Computed values

Formula  Symmetry  Theory  Remark  Result
HgPb₂S₆Sn₃  C2/m  PBEsol  -  density 6.629 g/cc; a 17.69 Å; unit-cell parameter b 4.130 Å; c 8.291 Å; β (conventional cell) 105.8 °; ⟨dNN⟩ (Hg site, 6-fold coordination) 2.830 Å
Mn₄Na₃Te₆  C2/m  r2SCAN+rVV10  metallic, and in good metals electrons carry most of the heat  B/G 2.20; longitudinal sound velocity 2.76 km/s; sound velocity vT (shear mode) 1.47 km/s; mean sound velocity vm 1.64 km/s; Debye temperature TD 158 K; κL,min 0.33 W/m-K
RbCrVO3F3  Cc  r2SCAN+U  -  density 3.86 g/cc; decomposition energy (negative if stable) 11 meV/atom
C₁₅H₁₀BrClO₃  P1̄  r2SCAN+rVV10  -  electron effective mass for density of states calculations 5.4 mₑ; effective density of states in the conduction band at 300 K 3.1e+20 cm^-3; energy offset of the second conduction band from the first 0.23 eV; hole effective mass mp* 8.8 mₑ; valence band DOS mass 8.1 mₑ; effective density of states for holes at T = 300 K 5.7e+20 cm^-3